Computed values

At the PET-OMat-S (machine-learned potential) level, tetragonal NbCuRhAl (space group No. 99) shows a lowest Γ-point phonon frequency excluding acoustic modes (imaginary reported as negative) of 136.7 cm-1.
According to DFT-PBEsol, cubic double perovskite barium zinc tungstate (8 GPa) has a lowest Γ-point phonon frequency excluding acoustic modes (imaginary reported as negative) of 109.3 cm-1, a κ_l,avg (300 K) of 5.914 W/m-K and a κ_l,avg (300 K, no isotope scattering) of 5.967 W/m-K.
At the DFT-PBEsol level, orthorhombic vanadium monosulfide (space group No. 63) shows a density of states N(E) averaged over approximately E_F ± 0.4 eV of 0.728 states/eV per atom.
According to DFT-PBEsol, tetragonal TiSiC2 (space group No. 115) ((110) biaxial strain, ε = -1%) has a longitudinal sound velocity v_l (polycrystalline) of 9.047 km/s, a S-wave velocity of the polycrystalline material of 4.487 km/s and a Debye temperature (elastic) of 664.4 K.